Simulation summary

- AgAlSe2 in Pna21: MACE-MPA-0 (machine-learned potential) energy of formation -0.6 eV per atom
- BaGa2S2Se2 in Cccm, orthorhombic: SCAN (remark: doubtful: it includes the strain energy of another functional's geometry) energy of formation -1.3 eV per atom